Within r2SCAN+D3(BJ), ZrAs2O6F2 (P-3m1) is found to have a mean electron effective mass of 0.63 m_e.

Within DFT-PBEsol, GdCsSeS (P2/c, no. 13) (2:2 superlattice) is found to have a formation energy of -1.82 eV/atom.

Within DFT (r2SCAN), intermetallic La12MgCo6 (Im-3, no. 204) is found to have a field gradient Vzz (La) of -8.49 ×10²¹ V/m², a field gradient's asymmetry (La) of 0.35, a quadrupole coupling size (La) of 42.3 MHz, a highest NQR line (La) of 8.94 MHz, a field gradient Vzz (Mg) of 0.03 ×10²¹ V/m² and a field gradient Vzz (Co) of -3.64 ×10²¹ V/m².

intermetallic MoRh2Cu (Pmmn, no. 59) was studied in DFT (r2SCAN), where its unscreened plasma energy of free electrons equals 4.31 eV, its least unscreened plasma energy over polarisations equals 3.23 eV, its lowest plasmon equals 9.51 eV, its sunlight absorbed by an opaque piece equals 36 %, its daylight through a 10 nm film equals 10 % and its width of hyperbolic range equals 0.00 eV.

Nb2MoSb (niobium molybdenum antimonide) (Ama2, no. 40) was studied in DFT (r2SCAN), where its interband ε2 (0.5 eV) equals 50, its interband ε2 (0.75 eV) equals 37, its interband ε2 (1 eV) equals 37, its interband ε2 (1.25 eV) equals 40, its interband ε2 (1.5 eV) equals 38 and its interband ε2 (2 eV) equals 36.

Within r2SCAN with HSE06 band edges, a Ti substitutional on Ta in tetragonal barium yttrium tantalate is found to have a zero phonon line (electron capture at charge 0) of 4.08 eV, a relaxation energy (electron capture at charge 0) of 1.24 eV, a mean phonon energy (electron capture at charge 0) of 53 meV, a lower bound on the Huang Rhys factor (electron capture at charge 0) of 23.2, a classical barrier to nonradiative capture (electron capture at charge 0) of 1.63 eV and an emission peak if radiative (electron capture at charge 0) of 2.84 eV.

Within HSE06, on the structure from r2SCAN+U+rVV10, of the electrons alone, at long wavelengths, Cu2MgO3 (Pmmn) is found to have a birefringence of 0.422 and a refractive index of 2.187.

intermetallic Ca5Cu (C2/m, no. 12) was studied in DFT (r2SCAN), where its energy above hull equals 75 meV/atom, its cohesive energy equals 2.35 eV/atom and its density equals 2.04 g/cm³.

InCuSiTe4 (I-4, no. 82) was studied in r2SCAN + SOC (remark: The undoped crystal's own electrons and holes change the coefficient by 10 μV/K or more up to 10¹⁸ per cm³ at 900 K, and the second set's often at heavier doping and lower temperature too. Those values hang on the gap, and on giving electrons and holes the same relaxation time. r2SCAN usually makes a gap too narrow. HSE06 gives these bands a gap of 1.51 eV), where its undoped conductivity over relaxation time (600 K) equals 0.00016 ×10¹⁸ per Ω m s and its undoped conductivity over relaxation time (900 K) equals 0.011 ×10¹⁸ per Ω m s.

CsGa3(SeO3)2F6 (P63mc) (at 300 K) was studied in DFT (r2SCAN), where its frequency below which heat is carried (50%) equals 43 cm-1 and its frequency below which heat is carried (90%) equals 239 cm-1.

Within DFT (r2SCAN), intermetallic SrMgIn2 (Pnma, no. 62) is found to have a bulk modulus of 39 GPa.

Within DFT (r2SCAN), intermetallic CaNiSn (P4/nmm, no. 129) is found to have a density of 5.376 g/cm³, a mean distance to the nearest neighbour of 2.740 Å, a lattice constant a of 4.444 Å, a lattice constant c of 6.801 Å and a mean distance from the Sn site to its 4 nearest neighbours of 2.578 Å.

BaPt6B4 (barium platinum boride) (P-3m1, no. 164) was studied in DFT (r2SCAN), where its bulk modulus equals 178 GPa.

Within DFT-PBEsol, La3Mn2N6 (lanthanum manganese nitride) (I4/mmm, no. 139) is found to have a volume of 13.0 Å³/atom.

I-42d ZnSnAs2 (110) with a P63/mmc AuSn (10-10) overlayer was studied in r2SCAN+rVV10 with HSE06 band edges (remark: this method failed a lab check: a barrier's change between two metals on one substrate), where its electron barrier equals 0.25 eV and its hole barrier equals 0.39 eV.

Within DFT (r2SCAN), intermetallic Cu3Zn3In (P21/m, no. 11) is found to have a formation energy of -0.08 eV/atom.

Within r2SCAN+rVV10, KGeH (P21/m, no. 11) is found to have a rms displacement along one axis at 298 K (K) of 0.154 Å, a rms displacement along one axis at 298 K (Ge) of 0.129 Å and a rms displacement along one axis at 298 K (H) of 0.193 Å.

CuP2O6 (cupric metaphosphate) (C2/c, no. 15) was studied in r2SCAN shifted to the HSE06 gap, where its refractive index at long wavelengths equals 1.54, its electronic permittivity equals 2.36, its refractive index at 589 nm equals 1.55, its birefringence at long wavelengths equals 0.103, its birefringence at 589 nm equals 0.113 and its Abbe number equals 57.

Within EAM (force field), MoPt2-type Pt2W (biaxial ε∥ = +1%, (001) plane) is found to have a lowest optical phonon at the zone centre (negative if imaginary) of 55.32 cm⁻¹.

Within DFT (r2SCAN), Sr2MgAu3In4 (P-4m2) is found to have a states at the Fermi level of 0.48 per eV per atom.

A vacant Te site in LiRb5O2Te (P4/mmm, no. 123) was studied in r2SCAN+rVV10 with HSE06 band edges (remark: further charges may be stable), where its emission width at 300 K (electron capture at charge +2) equals 0.38 eV.

The (11-20) face of InGeTe2 (R-3m, no. 166) (8.5 Å thick film) was studied in DFT (r2SCAN), where its surface energy equals 0.20 J/m2.

Ga2In2As3Sb (Amm2, no. 38) (fixed In2Ga2P3Sb cell) was studied in hybrid DFT (HSE06) (remark: without LO-TO splitting), where its highest zone-center phonon frequency equals 268 cm-1.

ordered Cd0.2Zn0.8Te (R3m, no. 160) was studied in DFT-PBEsol, where its mean electron effective mass equals 0.08 m_e.

Gd2CN3I (Cmmm, no. 65) was studied in DFT (r2SCAN), where its electron density of states mass equals 0.84 m_e, its effective density of conduction states at 300 K equals 1.9e+19 per cm³, its distance to the next conduction band of its spin equals 0.37 eV, its hole mass equals 1.5 m_e, its hole density of states mass equals 1.9 m_e and its effective density of valence states at 300 K equals 6.3e+19 per cm³.

TlHgInI2 (thallium mercury indium iodide) (P21/m, no. 11) was studied in r2SCAN+rVV10, where its energy above hull equals 43 meV/atom, its cohesive energy equals 2.18 eV/atom, its density equals 7.30 g/cm³ and its formation energy with spin-orbit coupling equals -0.409 eV/atom.

intermetallic Pd9In2Bi (P4/mmm, no. 123) was studied in DFT (r2SCAN), where its shear modulus equals 43.5 GPa, its Young's modulus equals 119 GPa, its Poisson ratio equals 0.37, its density equals 11.8 g/cm³, its hydrostatic bulk modulus equals 155 GPa and its universal anisotropy index equals 1.3.

Within r2SCAN with HSE06 band edges, a N substitutional on S in MgS (magnesium monosulfide) (F-43m, no. 216) (remark: further charges may be stable) is found to have a transition level below conduction band (+2/0) of 3.95 eV, a transition level above valence band (0/-1) of 1.41 eV and a transition level below conduction band (0/-1) of 3.11 eV.

Within DFT (r2SCAN), Ag4SF (P-1, no. 2) is found to have a nearest neighbours (Ag–F) of 2.30 Å and a nearest neighbours (Ag–S) of 2.48 Å.

Within r2SCAN + SOC, holes in AgAuGa2Te4 (I-4) (remark: The undoped crystal's own electrons and holes change the coefficient by 10 μV/K or more up to 10¹⁸ per cm³ at 300 K, up to 10¹⁹ at 600 K and up to 10¹⁹ at 900 K, and the second set's often at heavier doping and lower temperature too. Those values, of which some even have their sign reversed, hang on the gap, and on giving electrons and holes the same relaxation time. r2SCAN usually makes a gap too narrow. HSE06 gives these bands a gap of 0.58 eV) is found to have a highest power factor over relaxation time (with a coefficient of at least 100 microvolt per K, 300 K) of 4.2 ×10¹⁰ W/(m K² s), a highest power factor over relaxation time (with a coefficient of at least 100 microvolt per K, 600 K) of 15 ×10¹⁰ W/(m K² s) and a highest power factor over relaxation time (with a coefficient of at least 100 microvolt per K, 900 K) of 32 ×10¹⁰ W/(m K² s).

Within hybrid DFT (HSE06), Cu2PdF6 (copper palladium fluoride) (C2/c, no. 15) is found to have a calculated least direct gap of 2.94 eV.

intermetallic CrPt8 (I4/mmm, no. 139) was studied in DFT-PBEsol, where its resistivity at 300 K (a) equals 13 μΩ cm and its resistivity at 300 K (c) equals 12 μΩ cm.